r2SCAN+D3 gives Rb₂ZrF₆ (rubidium zirconium fluoride) (P3̄m1, #164) a highest Γ phonon frequency (with NAC) of 587 cm⁻¹.